{"formula": "Rb2ThPaTe4", "sg": "P2/m", "xc": "r2SCAN+rVV10", "E_above_hull [meV per atom]": 47, "atomization energy per atom [eV/atom]": 4.37, "total DOS at the Fermi energy [per eV per atom]": 0.54, "bare Sommerfeld coefficient [mJ/(mol K²)]": 10.16, "theoretical density [g/cc]": 6.35, "DFT+SOC formation energy [eV/atom]": -1.247}